Simulation summary

[r2SCAN+D3(BJ)] MgSn4ZnO6 [Cm], sheet, 2 layers: cleavage energy Ecl = 0.39 J/m2
[rVV10] NbS2 [P-6m2], sheet, 4 layers (remark: doubtful): cleavage energy Ecl = 0.47 J/m2
[SevenNet-l3i5+D3(BJ) (machine-learned potential)] Ca2PbBr6 [C2/m], sheet, 1 layer: cleavage energy Ecl = 0.18 J/m2
[rev-vdW-DF2] SrBi2O4 [R-3m], sheet, 2 layers: cleavage energy Ecl = 0.30 J/m2
[SevenNet-0+D3(BJ) (machine-learned potential)] TiGeTe4 [Cmc21], sheet, 2 layers: cleavage energy Ecl = 0.48 J/m2
[PET-OMat-S+D3(BJ) (machine-learned potential)] Al2Te5 [C2/m], sheet, 3 layers: cleavage energy Ecl = 0.33 J/m2
[rVV10] HfS2 [R-3m], sheet, 4 layers: cleavage energy Ecl = 0.39 J/m2
[r2SCAN+D3(BJ)] CaC12 [P6/mmm], sheet, 2 layers: cleavage energy Ecl = 0.41 J/m2
[r2SCAN+rVV10] Sn2Ge2S3Se5 [Pm], sheet, 2 layers: cleavage energy Ecl = 0.29 J/m2
[DFT-LDA] Sn2Te3 [R-3m], sheet, 3 layers (remark: doubtful): cleavage energy Ecl = 0.31 J/m2
[r2SCAN+D3(BJ)] CdI2-type HfSe2, sheet, 4 layers: cleavage energy Ecl = 0.37 J/m2
[r2SCAN+D3(BJ)] PdF4 [Cmce], sheet, 3 layers: cleavage energy Ecl = 0.30 J/m2